Calculated properties

cubic In7Te [#225] / r²SCAN / conventional cell volume: 889.5 Å³ / number of atoms in the cell: 32 / volume per atom: 27.80 Å³
tetragonal BaSrLa4Ca2O10 [#97] / GGA-PBEsol / unit cell volume: 577.9 Å³ / number of formula units Z: 2
half-Heusler HfPtSn / PET-OMATPES (a learned potential that was trained on r2SCAN), at its own relaxed structure and not DFT's / unit cell volume (Z = 4): 255.2 Å³
orthorhombic Ti4AlCNO [#44] / GGA-PBEsol / volume of the unit cell: 364.2 Å³ / number of atoms in the cell: 32 / volume per atom: 11.38 Å³
triclinic silver perrhenate [#2] / r²SCAN / unit cell volume (36 atoms): 642.2 Å³
tetragonal Ba2HfZrO6 [#123] / GGA-PBE / unit cell volume (10 atoms): 149.4 Å³
rhombohedral Cs4CdSc2Cl12 [#166] / r²SCAN / unit cell volume (hexagonal axes, Z = 3): 1704 Å³
tetragonal VNi2Ir [#139] / r²SCAN / unit cell volume: 96.08 Å³ / number of atoms in the cell: 8 / volume per atom: 12.01 Å³
diopside (calcium magnesium metasilicate) [#15] / r²SCAN / conventional cell volume: 439.6 Å³ / number of atoms in the cell: 40
trigonal MnFe3Sc4O12 [#157] / r2SCAN+U / conventional cell volume: 665.4 Å³ / number of atoms in the cell: 60
V6Cr5Ga [Immm] / r²SCAN / volume of the conventional unit cell (24 atoms): 297.9 Å³
trigonal RbKCd2P2 [#164] / GGA-PBEsol / volume of the conventional unit cell: 168.4 Å³ / number of atoms in the cell: 6
orthorhombic CaPbTi2O6 [#38] / r2SCAN+U / unit cell volume (Z = 2): 255.6 Å³ / volume per atom: 12.78 Å³
orthorhombic Mg2Zn16P6Se9 [#22] / r2SCAN+rVV10 / unit cell volume (Z = 4): 2713 Å³
tetragonal Ti2CoPt2CuZn2 [#115] / r²SCAN / cell volume (8 atoms): 111.5 Å³
C40 TaGe2 [P6422] / OFR2 / volume of the unit cell: 142.7 Å³ / number of formula units Z: 3
orthorhombic PdPBr [#19] / PET-OMAD-S (machine-learned potential) / cell volume: 241.5 Å³ / number of formula units Z: 4 / volume per atom: 20.12 Å³
monoclinic Ti2Au3 [#12] / LDA (remark: doubtful) / cell volume: 160.3 Å³ / number of atoms in the cell: 10
rhombohedral Mn3Cr3Fe5Si5 [#160] / r²SCAN (remark: doubtful) / unit-cell volume (hexagonal axes, Z = 3): 547.7 Å³
monoclinic Nb6C5 [C2/m] / PET-OMAD-S (machine-learned potential) / cell volume: 263.2 Å³ / number of atoms in the cell: 22
cubic Th3GeC [#221] / r²SCAN / unit cell volume (Z = 1): 125.1 Å³ / volume per atom: 25.01 Å³
monoclinic V4Cr5 [#12] / r²SCAN / conventional cell volume: 216.6 Å³ / number of atoms in the cell: 18 / volume per atom: 12.03 Å³
tetragonal Mg3Hg2Be5F20 [#141] / r²SCAN / cell volume V (120 atoms): 1309 Å³
2H-WSSe [#186] / rev-vdW-DF2 / conventional cell volume (6 atoms): 113.2 Å³
tetragonal PrY3Cu8P8 [#107] / GGA-PBEsol / cell volume: 611.6 Å³ / number of atoms in the cell: 40 / volume per atom: 15.29 Å³
rhombohedral Rh2Cu3 [#166] / optB88-vdW / unit cell volume (hexagonal axes, Z = 3): 207.1 Å³ / volume per atom: 13.81 Å³
monoclinic tetrafluorosilane [#15] / r2SCAN+D3(BJ) / volume of the conventional unit cell: 271.4 Å³ / number of formula units Z: 4 / volume per atom: 13.57 Å³
vacancy-ordered double perovskite potassium hexabromostannate [#225] / PET-MAD-S 1.6 (machine-learned potential) / unit cell volume: 1190 Å³ / number of atoms in the cell: 36
monoclinic Li5SbO5 [#12] / PET-OMat-S (machine-learned potential) / volume of the unit cell (Z = 2): 220.3 Å³ / volume per atom: 10.01 Å³
cubic platinum [#225] / GGA-PBE / cell volume V (4 atoms): 62.50 Å³ / volume per atom: 15.63 Å³
chalcopyrite AgGaSe2 [I-42d] / HISS / volume of the unit cell (Z = 4): 395.7 Å³
WAl [Cmcm] / GGA-PBEsol / volume of the conventional unit cell: 120.2 Å³ / number of formula units Z: 4